Computed values

We ran DFT (r2SCAN) on Ti5AlSb3 (P63/mcm) and found that its field gradient Vzz (Al) is 0.12 ×10²¹ V/m², its field gradient's asymmetry (Al) is 0.00, its quadrupole coupling size (Al) is 0.409 MHz, its highest NQR line (Al) is 0.123 MHz, its field gradient Vzz (Sb) is -8.11 ×10²¹ V/m² and its field gradient's asymmetry (Sb) is 0.31.
We ran DFT (r2SCAN) on Ca2 Mg1 Pd3 Sn4 (P4̄m2) and found that its field gradient Vzz (Ca) is 1.38 ×10²¹ V/m², its field gradient's asymmetry (Ca) is 0.06, its quadrupole coupling size (Ca) is 1.37 MHz, its highest NQR line (Ca) is 0.292 MHz, its field gradient Vzz (Mg) is -0.25 ×10²¹ V/m² and its field gradient's asymmetry (Mg) is 0.00.
When Cu2 Pd8 S1 (Immm) is calculated with DFT (r2SCAN), the field gradient Vzz (Cu) is -0.49 ×10²¹ V/m², the field gradient's asymmetry (Cu) is 0.83, the quadrupole coupling size (Cu) is 2.58 MHz, the highest NQR line (Cu) is 1.43 MHz, the field gradient Vzz (S) is 3.11 ×10²¹ V/m² and the field gradient's asymmetry (S) is 0.43.
We ran DFT (r2SCAN) on Li4Pu3ZrS8 (R-3m) and found that its field gradient Vzz (Zr) is -1.29 ×10²¹ V/m², its field gradient's asymmetry (Zr) is 0.00, its quadrupole coupling size (Zr) is 5.49 MHz and its highest NQR line (Zr) is 1.65 MHz.
When Ca3 O8 Ru2 Sr1 (Iba2) is calculated with DFT (r2SCAN), the field gradient Vzz (Sr) is -6.31 ×10²¹ V/m², the field gradient's asymmetry (Sr) is 0.90, the quadrupole coupling size (Sr) is 46.5 MHz and the highest NQR line (Sr) is 7.22 MHz.
When O4 Pt1 Sr2 (Cmce) is calculated with DFT (r2SCAN), the field gradient Vzz (Sr) is -7.56 ×10²¹ V/m², the field gradient's asymmetry (Sr) is 0.67, the quadrupole coupling size (Sr) is 55.8 MHz and the highest NQR line (Sr) is 8.95 MHz.
When Ga1 Ir1 Mg4 (I4/mcm) is calculated with DFT (r2SCAN), the field gradient Vzz (Mg) is 2.47 ×10²¹ V/m², the field gradient's asymmetry (Mg) is 0.72, the quadrupole coupling size (Mg) is 11.9 MHz, the highest NQR line (Mg) is 3.30 MHz, the field gradient Vzz (Ga) is -8.74 ×10²¹ V/m² and the field gradient's asymmetry (Ga) is 0.00.
When Al8 Ir1 Sc2 (P4/mmm) is calculated with DFT (r2SCAN), the field gradient Vzz (Sc) is -0.15 ×10²¹ V/m², the field gradient's asymmetry (Sc) is 0.00, the quadrupole coupling size (Sc) is 0.812 MHz and the highest NQR line (Sc) is 0.174 MHz.
When ZnGa5Sn (P4/mmm) is calculated with DFT (r2SCAN), the field gradient Vzz (Zn) is -0.63 ×10²¹ V/m², the field gradient's asymmetry (Zn) is 0.00, the quadrupole coupling size (Zn) is 1.86 MHz, the highest NQR line (Zn) is 0.557 MHz, the field gradient Vzz (Sn) is -2.23 ×10²¹ V/m² and the field gradient's asymmetry (Sn) is 0.00.
We ran DFT (r2SCAN) on Te2 Zn1 Zr1 (Amm2) and found that its field gradient Vzz (Zn) is 1.85 ×10²¹ V/m², its field gradient's asymmetry (Zn) is 0.77, its quadrupole coupling size (Zn) is 5.46 MHz, its highest NQR line (Zn) is 1.50 MHz, its field gradient Vzz (Zr) is 2.90 ×10²¹ V/m² and its field gradient's asymmetry (Zr) is 0.74.
We ran DFT (r2SCAN) on Bi2 Pd1 Zr6 (P6̄2m) and found that its field gradient Vzz (Pd) is 14.7 ×10²¹ V/m², its field gradient's asymmetry (Pd) is 0.00, its quadrupole coupling size (Pd) is 234 MHz, its highest NQR line (Pd) is 70.3 MHz, its field gradient Vzz (Bi) is 5.16 ×10²¹ V/m² and its field gradient's asymmetry (Bi) is 0.00.
We ran DFT (r2SCAN) on Fe9 Sc1 Ta2 (R3̄m) and found that its field gradient Vzz (Sc) is 2.60 ×10²¹ V/m², its field gradient's asymmetry (Sc) is 0.00, its quadrupole coupling size (Sc) is 13.9 MHz, its highest NQR line (Sc) is 2.97 MHz, its field gradient Vzz (Ta) is 6.74 ×10²¹ V/m² and its field gradient's asymmetry (Ta) is 0.00.
When Y2Ru2Al (Cmce) is calculated with DFT (r2SCAN), the field gradient Vzz (Al) is 4.45 ×10²¹ V/m², the field gradient's asymmetry (Al) is 0.93, the quadrupole coupling size (Al) is 15.8 MHz and the highest NQR line (Al) is 4.22 MHz.
We ran DFT (r2SCAN) on Au1 C2 Mn4 Si1 (P6̄m2) and found that its field gradient Vzz (Si) is -6.20 ×10²¹ V/m², its field gradient's asymmetry (Si) is 0.00, its field gradient Vzz (C) is 0.36 ×10²¹ V/m² and its field gradient's asymmetry (C) is 0.00.
When Na3 Pu1 Sc2 Se6 (C2/m) is calculated with DFT (r2SCAN), the field gradient Vzz (Sc) is 0.107 ×10²¹ V/m², the field gradient's asymmetry (Sc) is 0.05, the quadrupole coupling size (Sc) is 0.571 MHz and the highest NQR line (Sc) is 0.122 MHz.
When Sb1 Se1 Sn4 Te2 (P2/m) is calculated with r2SCAN+rVV10, the field gradient Vzz (Sb) is 3.27 ×10²¹ V/m², the field gradient's asymmetry (Sb) is 0.29, the quadrupole coupling size (Sb) is 43.0 MHz, the highest NQR line (Sb) is 12.7 MHz, the field gradient Vzz (Se) is 1.79 ×10²¹ V/m² and the field gradient's asymmetry (Se) is 0.56.
When Au4 Y1 Zn2 (I4/mmm) is calculated with DFT (r2SCAN), the field gradient Vzz (Y) is 1.11 ×10²¹ V/m² and the field gradient's asymmetry (Y) is 0.00.
When Li4 Sn1 Tl3 (I4/mmm) is calculated with DFT (r2SCAN), the field gradient Vzz (Li) is 0.04 ×10²¹ V/m², the field gradient's asymmetry (Li) is 0.26, the quadrupole coupling size (Li) is 0.043 MHz, the highest NQR line (Li) is 0.022 MHz, the field gradient Vzz (Sn) is 6.88 ×10²¹ V/m² and the field gradient's asymmetry (Sn) is 0.00.
When Ge4 Y3 Zn2 (C2/m) is calculated with DFT (r2SCAN), the field gradient Vzz (Zn) is 3.35 ×10²¹ V/m², the field gradient's asymmetry (Zn) is 0.59, the quadrupole coupling size (Zn) is 9.87 MHz and the highest NQR line (Zn) is 2.79 MHz.
When C2 Cr1 La1 Mn1 (I4̄m2) is calculated with DFT (r2SCAN), the field gradient Vzz (La) is -16.9 ×10²¹ V/m², the field gradient's asymmetry (La) is 0.00, the quadrupole coupling size (La) is 84.1 MHz, the highest NQR line (La) is 18.0 MHz, the field gradient Vzz (Cr) is 3.33 ×10²¹ V/m² and the field gradient's asymmetry (Cr) is 0.00.
When Ba1 K2 Np1 Se4 (P2/m) is calculated with r2SCAN+rVV10, the field gradient Vzz (Ba) is -7.66 ×10²¹ V/m², the field gradient's asymmetry (Ba) is 0.95, the quadrupole coupling size (Ba) is 43.7 MHz and the highest NQR line (Ba) is 25.0 MHz.
When Cs1 K2 O4 Rh1 (I4̄2m) is calculated with DFT (r2SCAN), the field gradient Vzz (Cs) is -4.99 ×10²¹ V/m², the field gradient's asymmetry (Cs) is 0.00, the quadrupole coupling size (Cs) is 0.414 MHz, the highest NQR line (Cs) is 0.089 MHz, the field gradient Vzz (K) is 3.92 ×10²¹ V/m² and the field gradient's asymmetry (K) is 0.00.
We ran DFT (r2SCAN) on P1 Ru2 W1 (P4/mmm) and found that its field gradient Vzz (P) is -0.83 ×10²¹ V/m² and its field gradient's asymmetry (P) is 0.00.
When Ni1 P1 Pd1 (P6̄2m) is calculated with DFT (r2SCAN), the field gradient Vzz (Ni) is -1.38 ×10²¹ V/m², the field gradient's asymmetry (Ni) is 0.33, the quadrupole coupling size (Ni) is 5.39 MHz and the highest NQR line (Ni) is 2.74 MHz.
When Mg14 O16 V1 Zn1 (P4/mmm) is calculated with r2SCAN+U, the field gradient Vzz (Zn) is -0.144 ×10²¹ V/m², the field gradient's asymmetry (Zn) is 0.00, the quadrupole coupling size (Zn) is 0.426 MHz, the highest NQR line (Zn) is 0.128 MHz, the field gradient Vzz (V) is -0.88 ×10²¹ V/m² and the field gradient's asymmetry (V) is 0.00.
We ran r2SCAN+rVV10 on N1 Na1 Sn1 (P6₃mc) and found that its field gradient Vzz (Na) is -0.26 ×10²¹ V/m², its field gradient's asymmetry (Na) is 0.00, its quadrupole coupling size (Na) is 0.649 MHz, its highest NQR line (Na) is 0.324 MHz, its field gradient Vzz (Sn) is -21.7 ×10²¹ V/m² and its field gradient's asymmetry (Sn) is 0.00.
We ran DFT (r2SCAN) on LiNdTi2O6 (Pmc21) and found that its field gradient Vzz (Li) is -0.128 ×10²¹ V/m², its field gradient's asymmetry (Li) is 0.65, its quadrupole coupling size (Li) is 0.124 MHz, its highest NQR line (Li) is 0.066 MHz, its field gradient Vzz (Ti) is 2.68 ×10²¹ V/m² and its field gradient's asymmetry (Ti) is 0.39.
We ran DFT (r2SCAN) on Bi1 In7 (Fm3̄m) and found that its field gradient Vzz (Bi) is 0.00 ×10²¹ V/m².
When YScW2N6 (C2/c) is calculated with DFT (r2SCAN), the field gradient Vzz (Y) is -6.50 ×10²¹ V/m², the field gradient's asymmetry (Y) is 0.80, the field gradient Vzz (Sc) is 2.30 ×10²¹ V/m², the field gradient's asymmetry (Sc) is 0.17, the quadrupole coupling size (Sc) is 12.2 MHz and the highest NQR line (Sc) is 2.61 MHz.
We ran r2SCAN+rVV10 on Sn(BF4)F (Cc) and found that its field gradient Vzz (Sn) is -21.1 ×10²¹ V/m², its field gradient's asymmetry (Sn) is 0.49, its field gradient Vzz (B) is -0.47 ×10²¹ V/m², its field gradient's asymmetry (B) is 0.80, its quadrupole coupling size (B) is 0.460 MHz and its highest NQR line (B) is 0.253 MHz.
We ran DFT (r2SCAN) on Au1 Np1 O8 Pb2 (C2/m) and found that its field gradient Vzz (Pb) is -19.7 ×10²¹ V/m².
We ran DFT (r2SCAN) on B1 Cl14 Zr6 (Cmce) and found that its field gradient Vzz (B) is -0.186 ×10²¹ V/m², its field gradient's asymmetry (B) is 0.06, its quadrupole coupling size (B) is 0.183 MHz and its highest NQR line (B) is 0.091 MHz.